DFT results

Q: What does r2SCAN+SOC give for intermetallic Mn₃NbFe₂ in P4/mmm, tetragonal (remark: another spin order may be lower)?
A: The net magnetic moment is 13.89 μB/formula unit.

Task: estimate the r2SCAN+U+rVV10 result for KVCl3 in P63/mmc.
Answer: total magnetic moment 0.00 μB/formula unit

Q: What does r2SCAN+rVV10 give for Eu₃I₃P in P2₁/m, monoclinic (remark: the magnetic order is undecided)?
A: The total magnetic moment is 21.0 μB per formula unit.

Task: estimate the DFT (r2SCAN) result for BaZrO₂ (barium zirconium oxide) in I4/mmm, tetragonal.
Answer: total spin moment 0.00 μB per formula unit

Task: estimate the DFT (r2SCAN) result for FNSrZn in P2/c, monoclinic.
Answer: total magnetic moment per formula unit 0.00 μB

Task: estimate the DFT (r2SCAN) result for GdNiCuSi₂ (gadolinium nickel copper silicide) in I4̄m2, tetragonal.
Answer: magnetic moment 0.00 μB per formula unit

Q: What does DFT (PBEsol) give for CrAl4 in Im-3m?
A: The net moment per formula unit is 0.00 μB.

Task: estimate the r2SCAN+rVV10 result for MgS₂ (magnesium sulfide) in Pa3̄, cubic.
Answer: magnetic moment 0.00 μB per formula unit

Q: What does BEEF-vdW give for intermetallic TaCo₃ in I4/mmm, tetragonal?
A: The magnetic moment is 2.39 μB/formula unit.

Task: estimate the hybrid DFT (HSE06) result for LuAcO₃ (lutetium actinium oxide) in R3̄c, rhombohedral.
Answer: magnetic moment 0.00 μB/formula unit

Q: What does DFT (r2SCAN) give for intermetallic HfFe₂Pt₅ in P4/mmm, tetragonal (remark: the magnetic order is undecided)?
A: The total spin moment is 7.43 μB per formula unit.

Task: estimate the r2SCAN+U result for LiCrVO4F in P-1.
Answer: magnetic moment 0.00 μB/formula unit

Task: estimate the r2SCAN+rVV10 result for BaTi3Bi5 in P6/mmm.
Answer: total magnetic moment 0.00 μB per formula unit

Q: What does DFT (r2SCAN) give for YPt₅P (yttrium platinum phosphide) in P4/mmm, tetragonal?
A: The net moment is 0.00 μB/formula unit.

Task: estimate the r2SCAN+rVV10 result for Bi₂ClI₅ in Cm, monoclinic.
Answer: total magnetic moment 0.00 μB per formula unit

Task: estimate the RPBE result for WCrO₄ (tungsten chromium oxide) in Cmmm, orthorhombic.
Answer: net moment 0.00 μB/formula unit